RbAsF6 (space group R-3) was studied in r2SCAN, where its Rb-site V_zz equals 1.18 ×10²¹ V/m², its η of the EFG at Rb equals 0.00, its size of the Rb NMR quadrupolar coupling C_Q equals 3.80 MHz, its highest zero-field quadrupole resonance frequency of the Rb nuclei equals 1.90 MHz, its As-site V_zz equals -0.37 ×10²¹ V/m² and its η of the EFG at As equals 0.00. Within r2SCAN, MgPdCuAu (space group Pmmm) is found to have a Mg-site V_zz of 0.48 ×10²¹ V/m², a η of the EFG at Mg of 0.97, a size of the Mg NMR quadrupolar coupling C_Q of 2.30 MHz, a highest zero-field quadrupole resonance frequency of the Mg nuclei of 0.610 MHz, a Pd-site V_zz of -5.75 ×10²¹ V/m² and a η of the EFG at Pd of 0.44. TlIn2AcI6 (space group R3) was studied in r2SCAN+rVV10, where its Tl-site V_zz equals 5.75 ×10²¹ V/m², its η of the EFG at Tl equals 0.00, its Ac-site V_zz equals 1.33 ×10²¹ V/m² and its η of the EFG at Ac equals 0.00. Within r2SCAN, TlMo3Se3 (space group P63/m) is found to have a Se-site V_zz of -7.88 ×10²¹ V/m² and a η of the EFG at Se of 0.73. Within r2SCAN+rVV10, BaSrPtZn (space group R3m) is found to have a Ba-site V_zz of -5.72 ×10²¹ V/m², a η of the EFG at Ba of 0.00, a size of the Ba NMR quadrupolar coupling C_Q of 32.6 MHz, a highest zero-field quadrupole resonance frequency of the Ba nuclei of 16.3 MHz, a Sr-site V_zz of -0.67 ×10²¹ V/m² and a η of the EFG at Sr of 0.00. Within r2SCAN, Ag4Zn (space group C2/m) is found to have a Zn-site V_zz of -1.22 ×10²¹ V/m², a η of the EFG at Zn of 0.69, a size of the Zn NMR quadrupolar coupling C_Q of 3.60 MHz and a highest zero-field quadrupole resonance frequency of the Zn nuclei of 1.00 MHz. Within r2SCAN, Zr2SnC MAX phase (space group P63/mmc) is found to have a C-site V_zz of 0.13 ×10²¹ V/m² and a η of the EFG at C of 0.00. Hf2Pd2Ag2InAl (space group P-4m2) was studied in r2SCAN, where its In-site V_zz equals 1.97 ×10²¹ V/m², its η of the EFG at In equals 0.00, its size of the In NMR quadrupolar coupling C_Q equals 36.9 MHz, its highest zero-field quadrupole resonance frequency of the In nuclei equals 6.14 MHz, its Al-site V_zz equals 0.43 ×10²¹ V/m² and its η of the EFG at Al equals 0.00. HfRh4Si2 (space group Pnma) was studied in r2SCAN, where its Hf-site V_zz equals 11.8 ×10²¹ V/m², its η of the EFG at Hf equals 0.55, its size of the Hf NMR quadrupolar coupling C_Q equals 960 MHz and its highest zero-field quadrupole resonance frequency of the Hf nuclei equals 199 MHz. Within r2SCAN, FePt5 (space group P-62m) is found to have a Fe-site V_zz of 1.33 ×10²¹ V/m² and a η of the EFG at Fe of 0.00. Within r2SCAN, InGa9Sn2 (space group P4/mmm) is found to have an In-site V_zz of 7.41 ×10²¹ V/m², a η of the EFG at In of 0.00, a size of the In NMR quadrupolar coupling C_Q of 138 MHz, a highest zero-field quadrupole resonance frequency of the In nuclei of 23.1 MHz, a Sn-site V_zz of 1.31 ×10²¹ V/m² and a η of the EFG at Sn of 0.00. Within r2SCAN+rVV10, SrAgTaS4 (space group P21/m) is found to have an Ag-site V_zz of -7.27 ×10²¹ V/m², a η of the EFG at Ag of 0.38, a Sr-site V_zz of -4.21 ×10²¹ V/m², a η of the EFG at Sr of 0.73, a size of the Sr NMR quadrupolar coupling C_Q of 31.0 MHz and a highest zero-field quadrupole resonance frequency of the Sr nuclei of 4.94 MHz. Within r2SCAN+rVV10, MnPSe3 (space group R-3) is found to have a Se-site V_zz of 44.5 ×10²¹ V/m² and a η of the EFG at Se of 0.05. C14H14Fe2O8Se (space group P-1) was studied in r2SCAN+rVV10, where its Se-site V_zz equals 27.8 ×10²¹ V/m² and its η of the EFG at Se equals 0.76. Mg5ZrAu6 (space group Immm) was studied in r2SCAN, where its Zr-site V_zz equals -2.36 ×10²¹ V/m², its η of the EFG at Zr equals 0.41, its size of the Zr NMR quadrupolar coupling C_Q equals 10.1 MHz and its highest zero-field quadrupole resonance frequency of the Zr nuclei equals 2.93 MHz. C11H8FNO (space group P-1) was studied in r2SCAN+rVV10, where its O-site V_zz equals -15.9 ×10²¹ V/m², its η of the EFG at O equals 0.11, its size of the O NMR quadrupolar coupling C_Q equals 9.81 MHz, its highest zero-field quadrupole resonance frequency of the O nuclei equals 2.94 MHz, its N-site V_zz equals -3.99 ×10²¹ V/m² and its η of the EFG at N equals 0.53.